{"compound": "BeZnMg2Te4", "space_group": "Pmn21, #31", "method": "r2SCAN+rVV10", "cell volume [Å³]": 466.6, "number of formula units Z": 2, "volume per atom [Å³]": 29.16}
{"compound": "ReTa", "space_group": "Pm-3m, #221", "method": "DFT-r2SCAN", "cell volume (2 atoms) [Å³]": 32.36}
{"compound": "TaTi", "space_group": "Pmmn, #59", "method": "CHGNet 0.3.0 (machine-learned potential)", "cell volume (Z = 2) [Å³]": 71.38}
{"compound": "BaB2ZrO6", "space_group": "R-3", "method": "DFT-PBEsol", "cell volume (hexagonal axes, Z = 3) [Å³]": 390.7}
{"compound": "NaLi2ErO3", "space_group": "P21/c", "method": "DFT-r2SCAN", "cell volume (Z = 4) [Å³]": 303.8, "volume per atom [Å³]": 10.85}
{"compound": "Ba3SnO4", "space_group": "Pmn21", "method": "DFT-HSE06", "cell volume (Z = 2) [Å³]": 323.4, "volume per atom [Å³]": 20.21}
{"compound": "GaInS3", "space_group": "C2/m, #12", "method": "DFT-PBEsol", "cell volume (20 atoms) [Å³]": 431.3}
{"compound": "Pb2RbBr5", "space_group": "I4/mcm, #140", "method": "revPBE", "cell volume [Å³]": 1253, "number of atoms in the cell": 32}
{"compound": "Ta2MoCo", "space_group": "P4/mmm", "method": "DFT-PBEsol", "cell volume [Å³]": 60.46, "number of atoms in the cell": 4}
{"compound": "NbOS", "space_group": "Cmmm, #65", "method": "CHGNet 0.3.0 (machine-learned potential)", "cell volume (12 atoms) [Å³]": 189.0}
{"compound": "Zr4PtCu", "space_group": "P4/mmm", "method": "DFT-r2SCAN", "cell volume [Å³]": 118.4, "number of formula units Z": 1}
{"compound": "AlCuMg", "space_group": "Imma, #74", "method": "optB86b-vdW", "cell volume (12 atoms) [Å³]": 188.9}